BaSc2Ge3O10 in P21/m; r²SCAN; electron m* (∥ a) 0.49 m_e; electron effective mass along [010] 0.60 m_e; electron effective mass perpendicular to the ab plane 0.69 m_e